Computed values

Crystal	Space group	Theory	Remark	Bulk modulus divided by modulus of rigidity	Speed of longitudinal sound waves [km s⁻¹]	Transverse speed of sound [km s⁻¹]	Average sound velocity [km s⁻¹]	Characteristic Debye temperature Θ [K]	Minimum lattice thermal conductivity [W/mK]
monoclinic AlAu8Ag2	C2/m	r²SCAN	metallic, and in good metals electrons carry most of the heat	6.06	3.28	1.21	1.37	158	0.48
Fe3Ni4Ir	C2/m	r²SCAN	metallic, and in good metals electrons carry most of the heat	2.33	5.64	2.95	3.30	434	1.3
tetragonal Ga9ZrY2	P4/mmm	r²SCAN	metallic, and in good metals electrons carry most of the heat	2.09	4.46	2.41	2.69	304	0.74
tetragonal La8O8Te3Se	P4/mmm	r²SCAN	-	2.88	4.07	1.98	2.23	236	0.57
SrCaPdZn	R3m	r2SCAN+rVV10	metallic, and in good metals electrons carry most of the heat	2.64	3.29	1.65	1.85	177	0.38
tetragonal TiBa3O5	I4/mcm	r²SCAN	-	1.98	4.73	2.60	2.90	331	0.81
orthorhombic CoMn3V4	Pmmm	r²SCAN	metallic, and in good metals electrons carry most of the heat	1.01	5.62	3.67	4.02	514	1.3
tetragonal Li2VO9S2	I4cm	r2SCAN+U	-	1.72	5.54	3.17	3.53	457	1.3
tetragonal Al2Cu2Co2TiHf	P-4m2	r²SCAN	metallic, and in good metals electrons carry most of the heat	1.81	5.73	3.23	3.59	447	1.2
tetragonal Zn2Au4ZrY	P4/mmm	r²SCAN	metallic, and in good metals electrons carry most of the heat	15.9	3.26	0.78	0.90	101	0.38
tetragonal In2ZnCu5	P4/mmm	r²SCAN	metallic, and in good metals electrons carry most of the heat	4.88	4.16	1.67	1.89	233	0.71
hexagonal PbAgNd	P63mc	r²SCAN	metallic, and in good metals electrons carry most of the heat	1.78	3.49	1.98	2.20	220	0.47
cubic InPdMgY	F-43m	r²SCAN	metallic, and in good metals electrons carry most of the heat	4.18	3.91	1.67	1.88	202	0.53
Na4Fe2(PO4)3	R-3c	r2SCAN+U	-	1.99	7.09	3.89	4.34	570	1.6
tetragonal CuPd9Mn2	P4/mmm	r²SCAN	metallic, and in good metals electrons carry most of the heat	3.03	4.74	2.27	2.55	311	0.86
tetragonal In4La3Sr	P4/mmm	r²SCAN	metallic, and in good metals electrons carry most of the heat	2.06	3.46	1.88	2.09	197	0.40
tetragonal ZnPd12Hf3	P4/mmm	r²SCAN	metallic, and in good metals electrons carry most of the heat	2.33	4.80	2.51	2.81	335	0.88
hexagonal ZnAuV4C2	P-6m2	r²SCAN	metallic, and in good metals electrons carry most of the heat	1.78	6.24	3.54	3.93	510	1.4
orthorhombic MoV6Ge	Cmmm	r²SCAN	metallic, and in good metals electrons carry most of the heat	2.89	6.38	3.11	3.49	436	1.2
triclinic Ru7Ba2O18	P-1	r²SCAN	-	1.89	5.94	3.31	3.68	477	1.3
Y3Sc2Zn3	Immm	r²SCAN	metallic, and in good metals electrons carry most of the heat	1.75	4.68	2.67	2.96	309	0.68
monoclinic chromium difluoride dioxide (CrO2F2)	P21/c	r2SCAN+rVV10	-	1.34	3.57	2.18	2.41	312	0.83
tetragonal Rh3Fe2	I4/mmm	r²SCAN	metallic, and in good metals electrons carry most of the heat	2.18	5.87	3.13	3.50	436	1.2
tetragonal AlZn4La5	P4/mmm	r²SCAN	metallic, and in good metals electrons carry most of the heat	1.85	3.71	2.08	2.31	230	0.49